Calculations on TiV3Ni12 (P4/mmm, #123) with r2SCAN yield a rigidity modulus of 105 GPa and a Young modulus of 275 GPa.
Calculations on C12H12F12 (P-1, #2) with r2SCAN+rVV10 yield a rigidity modulus of 5.9 GPa, a Young modulus of 15.5 GPa, a Poisson's ratio σ of 0.30, a density ρ of 1.96 g/cm^3, a hydrostatic bulk modulus of 12.8 GPa and a universal anisotropy factor A_U of 2.2.
When BaNb2O6 (orthorhombic) is measured, the density is 5.44 g/cm³ (298 K). Calculations on BaNb2O6 (C2221) with r2SCAN yield a rigidity modulus of 59.2 GPa, a Young modulus of 148 GPa, a Poisson's ratio σ of 0.25, a density ρ of 5.61 g/cm^3, a hydrostatic bulk modulus of 94.1 GPa and a universal anisotropy factor A_U of 0.32.
With r2SCAN, we obtain for MoCr4 (I4/m, #87) a rigidity modulus of 113 GPa, a Young modulus of 261 GPa, a Poisson's ratio σ of 0.15, a density ρ of 7.49 g/cm^3, a hydrostatic bulk modulus of 124 GPa and a universal anisotropy factor A_U of 0.25.
With r2SCAN, we obtain for La6MnGe2S14 (P3, #143) a rigidity modulus of 32.9 GPa, a Young modulus of 84.2 GPa, a Poisson's ratio σ of 0.28, a density ρ of 4.50 g/cm^3, a hydrostatic bulk modulus of 64.1 GPa and a universal anisotropy factor A_U of 0.13.
With r2SCAN, we obtain for BaWN3 (C2/m) a rigidity modulus of 42.4 GPa, a Young modulus of 113 GPa, a Poisson's ratio σ of 0.33, a density ρ of 7.14 g/cm^3, a hydrostatic bulk modulus of 112 GPa and a universal anisotropy factor A_U of 0.56.
With r2SCAN+rVV10, we obtain for Sr3LaAs3 (P2_13, #198) a rigidity modulus of 28.4 GPa, a Young modulus of 70.4 GPa, a Poisson's ratio σ of 0.24, a density ρ of 5.06 g/cm^3, a hydrostatic bulk modulus of 45.5 GPa and a universal anisotropy factor A_U of 0.32.
With r2SCAN, we obtain for Na3AuO2 (P4_2/mnm, #136) a rigidity modulus of 17.1 GPa, a Young modulus of 45.6 GPa, a Poisson's ratio σ of 0.33, a density ρ of 4.65 g/cm^3, a hydrostatic bulk modulus of 44.3 GPa and a universal anisotropy factor A_U of 2.5.